Calculated properties

| Compound | Space group | Case | Theory | Remark | Result |
|---|---|---|---|---|---|
| CePtGe2 | Immm | - | DFT-r2SCAN | - | maximum spin moment within an atomic sphere 1.02 μB |
| B1 NaF | - | p-type carriers | HSE06+SOC | The holes are so heavy that they may hop rather than move in bands, which the calculation assumes | 600 K Seebeck coefficient when doped to 1e+18 carriers per cubic centimeter 902 μV K⁻¹; 600 K Seebeck coefficient when doped to 1e+19 carriers per cubic centimeter 704 μV K⁻¹; 600 K Seebeck coefficient when doped to 1e+20 carriers per cubic centimeter 506 μV K⁻¹; 600 K Seebeck coefficient when doped to 1e+21 carriers per cubic centimeter 313 μV K⁻¹ |
| CuNiCrO4 | Imma | - | r²SCAN+U | - | unsigned quadrupole coupling constant (QCC) of Ni 7.51 MHz; highest pure quadrupole resonance frequency of nickel 3.76 MHz; zz component of the Cr electric-field-gradient tensor in its principal axis system -1.78 ×10²¹ V/m²; EFG asymmetry parameter η at the Cr site 0.42; unsigned quadrupole coupling constant (QCC) of Cr 6.45 MHz; highest pure quadrupole resonance frequency of chromium 3.32 MHz |
| rutile SnO2 | P42/mnm | Y on Sn's site | r²SCAN with HSE06 band edges | further charges may be stable | emission linewidth at room temperature for electron capture by the 0 charge state 0.63 eV |